## SrCaTc2O6 (space group Pmc21), transition: Néel
PBE force theorem, Monte Carlo results
antiferromagnetic ordering temperature T_N (force theorem): 794 K